Simulation summary

Task: estimate the r2SCAN+rVV10 result for K2ZnGeTe4 in I-42m.
Answer: atomic volume 31.4 Å³ per atom

Q: What does G0W0+BSE give for CdB2O4 in I4/m (-3.6% uniaxial strain along [001], other dimensions held)?
A: The binding energy of the first direct exciton is 0.720 eV and the n(589 nm) with excitonic effects is 1.792.

Task: estimate the DFT-r2SCAN result for Fe₃As in Pm3̄m, No. 221.
Answer: Fe atomic magnetic moment μ(Fe) 2.92 μB

Q: What does PET-OMat-S (machine-learned potential) give for GaAl2Bi3 in P3m1?
A: The atomic volume is 33.7 Å³ per atom.

Task: estimate the DFT-r2SCAN result for NaY(SeO₃)₂ in Pna2₁, No. 33.
Answer: net magnetic moment μ 0.00 μB/atom

Q: What does DFT-HSE06 give for Y₄PtTe₂Se in P2/m, No. 10?
A: The theoretical E_gap is 0.00 eV.

Q: What does r2SCAN+U give for ZrV₂O₆ in Cm, No. 8?
A: The shear elastic modulus is 75 GPa and the tensile modulus is 196 GPa.

Task: estimate the r2SCAN+U result for Ni₅O₈ in C2/m, No. 12.
Answer: K/G 2.18, longitudinal wave velocity 6.93 km s⁻¹, transverse wave speed c_T 3.70 km s⁻¹, v_m 4.13 km s⁻¹, Debye temperature T_D 582 K and minimum lattice thermal conductivity κ_min 1.8 W/mK

Q: What does DFT-r2SCAN give for RbCuPu₂S₄ in Cmcm, No. 63?
A: The Rb-site V_zz is -2.07 ×10²¹ V/m², the EFG asymmetry parameter η at the Rb site is 0.18, the absolute value of eQV_zz/h at the rubidium nucleus is 6.69 MHz, the highest Rb NQR frequency is 3.36 MHz, the Cu-site V_zz is -1.95 ×10²¹ V/m² and the EFG asymmetry parameter η at the Cu site is 0.63.

Task: estimate the DFT-PBEsol result for Nb₆CuP₂ in P6̄2m, No. 189.
Answer: density 8.055 g/cm^3, mean NN distance 2.569 Å, a 6.818 Å, unit-cell parameter c 3.497 Å and Nb-site bond distance averaged over the first neighbor shell 2.845 Å

Task: estimate the DFT-HSE06 result for NaAgMgSnS4 in I-4.
Answer: theoretical E_gap 2.31 eV

Q: What does r2SCAN with HSE06 band edges give for Mg incorporated on the Ga sublattice (Mg_{Ga}) in AgCd₂GaS₄ in Pmn2₁, No. 31 (in the growth that favours it most)?
A: The energy of formation for net charge +1 with the electron chemical potential at the VBM is 1.52 eV, the energy of formation for net charge 0 with the electron chemical potential at the VBM is 1.07 eV and the energy of formation for net charge -1 with the electron chemical potential at the VBM is 1.65 eV.

Q: What does r2SCAN+rVV10 give for RuAs₂(010) grown on SiSe₂(110)?
A: The work of separation is 0.509 J m-2, the shortest interatomic distance across the interface is 2.71 Å and the interface dipole potential step ΔV is 0.784 eV.

Q: What does DFT-HSE06 give for the (010) surface of Au3F8 in P21/c (ending in F over Au, from the bulk band edges)?
A: The surface electron affinity is 6.79 eV.

Q: What does r2SCAN+rVV10 give for La₄IrS₃ in Cmmm, No. 65?
A: The La 5d orbital occupancy per atom is 2.0, the mean energy of the filled lanthanum 5d states measured from the Fermi level is -3.04 eV, the La 4f orbital occupancy per atom is 0.2, the mean energy of the filled lanthanum 4f states measured from the Fermi level is -2.59 eV, the Ir 5d orbital occupancy per atom is 8.0 and the mean energy of the filled iridium 5d states measured from the Fermi level is -2.57 eV.

Task: estimate the DFT-r2SCAN result for BaIr₂B₂ in I4/mmm, No. 139.
Answer: D(E_F) 0.23 per eV per atom